Computed values

Formula & Space group & Case & Theory & Result \\
\hline
La3CuNi2O9 & P-3c1 & wavelength: 633, thickness: 10 & r²SCAN & minimum ħω_p over polarizations 2.79 eV; middle principal plasma frequency normalised by the highest 0.99; spectral reflectance at 633 nm 37 %; LSPR quality factor −ε′/ε″ (λ = 633 nm) 0.00; CIELAB L* 66; redness (a*) -1 \\
CaLu$_3$CO$_3$ & Pm$\bar{3}$m & - & r²SCAN & minimum ħω_p over polarizations 4.30 eV; middle principal plasma frequency normalised by the highest 1; integrated solar absorptance A$_{sol}$ of an optically flat surface 56 %; luminous transmittance in daylight (200 nm film) 4 %; LSPR quality factor −ε′/ε″ (λ = 555 nm) 0.00; spectral reflectance at 555 nm 14 % \\
In8GeO8 & Fm-3m & wavelength: 633, thickness: 10 & PBEsol & minimum ħω_p over polarizations 2.56 eV; middle principal plasma frequency normalised by the highest 1; spectral reflectance at 633 nm 29 %; LSPR quality factor −ε′/ε″ (λ = 633 nm) 0.00; CIELAB L* 55; redness (a*) 24 \\
Cs$_2$Au & Pbcn & wavelength: 1550, thickness: 10 & r²SCAN & minimum ħω_p over polarizations 0.95 eV; middle principal plasma frequency normalised by the highest 0.80; transparency bandwidth above the lowest plasmon energy 0.00 eV; spectral reflectance at 1550 nm 39 %; LSPR quality factor −ε′/ε″ (λ = 1550 nm) 0.02; CIELAB L* 46 \\
Ca$_3$LaO$_4$ & R$\bar{3}$m & - & r²SCAN & minimum ħω_p over polarizations 0.15 eV; middle principal plasma frequency normalised by the highest 1; integrated solar absorptance A$_{sol}$ of an optically flat surface 67 %; luminous transmittance in daylight (10 nm film) 69 %; LSPR quality factor −ε′/ε″ (λ = 633 nm) 0.00; spectral reflectance at 633 nm 15 % \\
CsBa$_5$Ta$_3$Nb$_3$O$_{18}$ & Pmm2 & - & r²SCAN & minimum ħω_p over polarizations 3.46 eV; middle principal plasma frequency normalised by the highest 0.93; integrated solar absorptance A$_{sol}$ of an optically flat surface 45 %; luminous transmittance in daylight (10 nm film) 97 %; LSPR quality factor −ε′/ε″ (λ = 633 nm) 1.48; spectral reflectance at 633 nm 56 % \\
Zn4AlO5 & I-4 & - & r²SCAN & minimum ħω_p over polarizations 3.43 eV; middle principal plasma frequency normalised by the highest 0.93; integrated solar absorptance A$_{sol}$ of an optically flat surface 46 %; luminous transmittance in daylight (10 nm film) 98 %; LSPR quality factor −ε′/ε″ (λ = 633 nm) 0.64; spectral reflectance at 633 nm 43 % \\